First-principles data

compound  space group  method  electron mass (along a) [m_e]  electron mass (at 3° from the normal to the ac plane) [m_e]
triclinic C13H12N4O7  P-1  r2SCAN+rVV10  3.0  14